Calculations on Nb substituting for Ge in Fr2GeP2 (space group Ibam) (25% Nb) with optB86b-vdW yield a net spin magnetic moment per cell of 0.960 Bohr magnetons and a largest single-site spin moment (m_max) of 0.476 Bohr magnetons.
Calculations on grossite (calcium dialuminate) with r2SCAN+rVV10 (remark: with most of the surface rearranged) yield an elongation of the equilibrium morphology of 1.15, an equilibrium morphology flatness of 1.44, a proportion of the equilibrium particle surface occupied by the dominant facet type of 27 %, a Wulff-shape surface energy Σγ_hkl A_hkl/ΣA_hkl of 1.42 J/m^2, a formation energy ΔEf for a 5 nm crystallite of -3.203 eV/atom and a sphericity of the Wulff shape of 0.91.
With r2SCAN, we obtain for LaAu2Si2 (space group I4/mmm, No. 139) a worst-axis ρ0λ of 18.1 ×10⁻¹⁶ Ω m².
Calculations on a-Fe72B28 with r2SCAN (remark: a learned potential made the glass) yield a volumetric mass density of 7.183 g/cm^3, a CN_avg of 11.98, an average bond distance of 2.421 angstrom and a formation energy of -0.014 eV/atom.
Calculations on F on O's site in BaGe4O9 (space group P321) (site 6g at 0.11 0.79 0.69) with HSE06 (remark: The perfect crystal gains by a distortion that a defect or a carrier set off in another calculation, so it is probably unstable at 0 K, and these numbers are for the undistorted form) yield a transition level ε(1−/1+) measured from the VBM of 3.99 eV and a transition level ε(1−/1+) measured down from the CBM of 1.27 eV.
Calculations on Li2SiGe3As6 (space group P1, No. 1) with PET-MAD-S 1.6 (machine-learned potential) yield an E_form of -0.22 eV/atom.
With BEEF-vdW, we obtain for Pt2Cu (space group I4/mmm, No. 139) a resistivity–mean free path product in the basal plane of 5.614 10⁻¹⁶ Ω m² and a ρλ figure of merit for c-axis transport of 8.207 10⁻¹⁶ Ω m².
Calculations on VMnRuAl (space group F-43m, No. 216) with r2SCAN yield a shear modulus of 106 GPa, a tensile modulus of 261 GPa, a transverse contraction ratio of 0.23, a ρ_calc of 7.50 g/cm^3, a bulk modulus of 161 GPa and a universal elastic anisotropy index of 0.23.
With r2SCAN, we obtain for a neutral O vacancy in Ba4Ir3O10 (space group P21/c) (site 4e at 0.47 0.15 0.73, O-rich) a ΔEf of 2.87 eV.
With r2SCAN+rVV10, we obtain for SiTeSe (space group C2/m, No. 12) a silicon electric field gradient (Vzz) of -2.79 ×10²¹ V/m², a Si-site field-gradient asymmetry parameter of 0.48, a tellurium electric field gradient (Vzz) of -35.9 ×10²¹ V/m², a Te-site field-gradient asymmetry parameter of 0.39, a selenium electric field gradient (Vzz) of -32.7 ×10²¹ V/m² and a Se-site field-gradient asymmetry parameter of 0.24.
With r2SCAN, we obtain for Co3BSbO7 (space group Cm, No. 8) a calculated gap between occupied and unoccupied bands at the sampled k-points (may overestimate the band gap, reported as 0 below 0.1 eV) of 0.88 eV.
Calculations on Sc2MgPd (space group P4/mmm, No. 123) with r2SCAN yield a calculated band gap of 0.00 eV.